Computed values

At the DFT (LDA) level, Au3 Cu4 In1 Sn4 (#121) shows an electronic DOS in a window of about ±0.4 eV centered on the Fermi energy of 0.350 states/eV per atom.